Simulation summary

Crystal; Symmetry; Method; Bulk modulus B0 [GPa]; experimental value
ScPdAu4; C2/m; DFT (r2SCAN); 150; -
C11b moly disilicide; -; r²SCAN, Reuss's bound at 300 K; 211; bulk modulus 188.7 GPa (tetragonal, 298 K, sample density 5.966 g/cm3, about 95% dense)